Calculated properties

Q: What does r²SCAN give for CsTe2O6 (#166)?
A: The root-mean-square displacement of Cs along one axis at 0 K is 0.050 Å, the root-mean-square displacement of Te along one axis at 0 K is 0.029 Å and the root-mean-square displacement of O along one axis at 0 K is 0.060 Å.

Q: What does r2SCAN+rVV10 give for BiCa3N (#194)?
A: The root-mean-square displacement of Ca along one axis at 0 K is 0.052 Å, the root-mean-square displacement of Bi along one axis at 0 K is 0.038 Å and the root-mean-square displacement of N along one axis at 0 K is 0.059 Å.

Q: What does r²SCAN give for MAX-phase GaTa2C?
A: The root-mean-square displacement of Ta along one axis at 0 K is 0.026 Å, the root-mean-square displacement of Ga along one axis at 0 K is 0.043 Å and the root-mean-square displacement of C along one axis at 0 K is 0.049 Å.

Q: What does r²SCAN give for CoNi7 (Fm-3m)?
A: The root-mean-square displacement of Co along one axis at 0 K is 0.038 Å and the root-mean-square displacement of Ni along one axis at 0 K is 0.038 Å.

Q: What does r2SCAN+rVV10 give for InAgTeSe (#9)?
A: The root-mean-square displacement of Ag along one axis at 0 K is 0.056 Å, the root-mean-square displacement of In along one axis at 0 K is 0.045 Å, the root-mean-square displacement of Te along one axis at 0 K is 0.044 Å and the root-mean-square displacement of Se along one axis at 0 K is 0.048 Å.

Task: estimate the r²SCAN result for SrHgO2 (R-3m).
Answer: root-mean-square displacement of Sr along one axis at 0 K 0.042 Å, root-mean-square displacement of Hg along one axis at 0 K 0.038 Å and root-mean-square displacement of O along one axis at 0 K 0.062 Å

Q: What does r²SCAN give for TaCuO3 (#12)?
A: The root-mean-square displacement of Cu along one axis at 0 K is 0.049 Å, the root-mean-square displacement of Ta along one axis at 0 K is 0.030 Å and the root-mean-square displacement of O along one axis at 0 K is 0.059 Å.